DFT results

mBEEF run on orthorhombic MnPd3O6 (Cmmm, no. 65) (remark: other calculations of this phase find no net moment) finished: total magnetic moment = 4.52 μB per formula unit
r²SCAN run on orthorhombic SrAlF5 (Cmcm, no. 63) finished: total magnetic moment = 0.00 μB per formula unit
r2SCAN+U+rVV10 run on monoclinic MgCoCl4 (P2/m, no. 10) finished: total magnetic moment = 0.00 μB per formula unit
r2SCAN+rVV10 run on rhombohedral Na2Hf(OH)6 (R-3, no. 148) finished: total magnetic moment = 0.00 μB per formula unit